Compound & Space group & Method & Result \\
\hline
AgCu₇ & No. 225 & DFT (LDA) & conventional cell volume 374.0 Å³; number of formula units Z 4; volume per atom 11.69 Å³ \\
BrCl3F4 & P-1 & r2SCAN+rVV10 & conventional cell volume (Z = 2) 327.7 Å³ \\
delta-VN & - & HSE06+D3 & conventional cell volume 70.48 Å³; number of formula units Z 4; volume per atom 8.810 Å³ \\
LaZn₃ & No. 63 & DFT-r2SCAN & conventional cell volume (Z = 4) 321.3 Å³ \\
Sr₈O₇(O₂) & No. 71 & DFT-r2SCAN & conventional cell volume 577.0 Å³; number of formula units Z 2; volume per atom 16.97 Å³ \\
Eu₂HfO₄ & No. 14 & DFT-PBE & conventional cell volume 214.2 Å³; number of atoms in the cell 14 \\
YHfNO₂ & No. 24 & PET-OMat-S+D3(BJ) (machine-learned potential) & conventional cell volume 259.6 Å³; number of atoms in the cell 20 \\
ScTe & No. 194 & DFT-PBEsol & conventional cell volume 194.8 Å³; number of formula units Z 4 \\
FrYPo₂ & No. 194 & r2SCAN+rVV10 & conventional cell volume 337.8 Å³; number of formula units Z 2 \\
full-Heusler MgPd₂Sb & - & DFT-r2SCAN & conventional cell volume (16 atoms) 273.4 Å³ \\
BaCa₃Be₂N₄ & No. 38 & PET-OMAD-S (machine-learned potential) & conventional cell volume 316.7 Å³; number of formula units Z 2 \\
CaSn₃Te₄ & No. 221 & DFT-PBEsol & conventional cell volume 249.9 Å³; number of atoms in the cell 8; volume per atom 31.24 Å³ \\
Ba₂MgO₃ & No. 71 & WC & conventional cell volume (Z = 2) 204.6 Å³; volume per atom 17.05 Å³ \\
B2 MgPd & - & DFT-PBE & conventional cell volume 32.40 Å³; number of atoms in the cell 2; volume per atom 16.20 Å³ \\
Mo3Ge & P4/mmm & DFT-PBEsol & conventional cell volume (4 atoms) 59.79 Å³ \\
Ti₄Al₂CN & No. 164 & DFT-r2SCAN & conventional cell volume (Z = 1) 107.8 Å³ \\